First-principles data

- Ba3PbFe2O9 [P-3m1]: r2SCAN+U volume 13.4 Å³/atom
- trigonal AlGa$_{2}$NAs$_{2}$ [P3m1, trigonal]: r2SCAN+SOC volume 18.9 Å³/atom
- triclinic HgCuAgGeTe$_{4}$ [P1, triclinic]: PET-OMat-S (machine-learned potential) volume 31.5 Å³/atom
- Mg3Pd4Bi [R-3m]: r2SCAN+rVV10 volume 16.8 Å³/atom
- monoclinic HgZnCd$_{4}$S$_{3}$Te$_{3}$ [Cm, monoclinic]: r2SCAN volume 29.0 Å³/atom
- tetragonal Sn$_{2}$TiBaO$_{6}$ [P4mm, tetragonal]: r2SCAN (remark: doubtful: the cell may not be fully relaxed) volume 13.3 Å³/atom
- orthorhombic ordered Ba$_{1.5}$Sr$_{1.5}$Zn [Immm, orthorhombic]: r2SCAN+SOC volume 45.3 Å³/atom
- monoclinic ordered Ba$_{0.6}$Sr$_{0.4}$TiO$_{3}$ [C2/m, monoclinic]: HSEsol volume 12.0 Å³/atom